First-principles data

Calculations on monoclinic Ba2Cu3ZnF14 (space group #15) with DFT (r2SCAN) yield a m_e*[010] of 6.9 mₑ. Calculations on tetragonal FrMg4Sb3 (space group #123) with r²SCAN+rVV10 yield an ab-plane effective electron mass of 0.32 mₑ and a m_e* along c of 0.40 mₑ. With r²SCAN+rVV10, we obtain for hexagonal Na3Ba3AsP2 (space group #189) an ab-plane effective electron mass of 0.67 mₑ and a m_e* along c of 0.23 mₑ. Calculations on orthorhombic Pb2IF3 (space group #63) with DFT (r2SCAN) yield an electron effective mass along the a axis of 0.42 mₑ, a m_e* along c of 0.43 mₑ and a m_e*[010] of 0.59 mₑ.